First-principles data

| Formula | Symmetry | Method | Result |
|---|---|---|---|
| AlInAsSb | Pmm2 | r2SCAN meta-GGA | cell volume V 115.0 Å³; number of formula units Z 1 |
| Au4ICl7 | P1 | r2SCAN meta-GGA | cell volume V 371.9 Å³; number of formula units Z 1; volume per atom 30.99 Å³ |
| PtPdGe | P4/nmm | MACE-MPA-0 (machine-learned potential) | cell volume V 97.13 Å³; number of atoms in the cell 6 |
| Fe4CaSb12 | Im-3 | rev-vdW-DF2 | cell volume V (Z = 2) 768.7 Å³ |
| ZnCs2Ge3Se8 | P212121 | r²SCANh | cell volume V 1780 Å³; number of atoms in the cell 56 |
| 211 MAX phase AlNb2C | - | r2SCAN meta-GGA | cell volume V 116.1 Å³; number of formula units Z 2; volume per atom 14.52 Å³ |
| Ga2TeSe | Ima2 | DFT-LDA | cell volume V 377.2 Å³; number of formula units Z 4 |
| Fe7O9F3 | P1 | r²SCAN+U | cell volume V (Z = 1) 206.7 Å³; volume per atom 10.88 Å³ |
| AgCrTe2 | R3m | r²SCAN+rVV10 | cell volume V (hexagonal axes, 12 atoms) 310.1 Å³ |
| lanthanum diiodide | I4/mmm | PBE+D3(BJ) | cell volume V 208.8 Å³; number of atoms in the cell 6; volume per atom 34.79 Å³ |
| YZrCu2 | Amm2 | HSE06 hybrid DFT | cell volume V (8 atoms) 156.8 Å³ |
| Pb2ZnS3 | C2/m | HSE06 hybrid DFT | cell volume V (12 atoms) 289.3 Å³ |
| TiZrBa2O6 | P4/mmm | DFT (PBEsol) | cell volume V (10 atoms) 136.2 Å³; volume per atom 13.62 Å³ |
| Al2InP3 | Imm2 | PET-OMAD-S (machine-learned potential) | cell volume V (Z = 2) 263.3 Å³ |
| TiSnSr2O6 | I4/m | DFT (PBE) | cell volume V (20 atoms) 263.0 Å³ |
| rhombohedral perovskite praseodymium orthoaluminate | - | RPBE | cell volume V (hexagonal axes) 339.3 Å³; number of atoms in the cell 30 |
| cubic strontium zirconium oxide | Pm-3m | DFT (PBE) | cell volume V 72.30 Å³; number of formula units Z 1; volume per atom 14.46 Å³ |
| ordered BeSe0.75S0.25 | P-43m | DFT (PBE) | cell volume V (8 atoms) 133.1 Å³; volume per atom 16.63 Å³ |
| Ti6AlGaC2 | Fm-3m | DFT (PBEsol) | cell volume V 563.0 Å³; number of formula units Z 4 |
| W2ZnCaO8 | P2 | PET-OMAD-S (machine-learned potential) | cell volume V 143.3 Å³; number of atoms in the cell 12 |
| Sc4Sb3Se | Cmmm | r2SCAN meta-GGA | cell volume V 388.7 Å³; number of formula units Z 2 |
| PtNi2Fe | P4/mmm | r2SCAN meta-GGA | cell volume V (4 atoms) 49.04 Å³ |
| titanium diboride | C2/m | r2SCAN meta-GGA | cell volume V 218.2 Å³; number of formula units Z 8; volume per atom 9.090 Å³ |
| Zn2(HPO3)2·5H2O | P-1 | r2SCAN meta-GGA | cell volume V 532.4 Å³; number of formula units Z 2 |